## orthorhombic RbSc3F10 (space group Pmma)
r²SCAN results
energy separation ΔE to the next valence band: 0.00 eV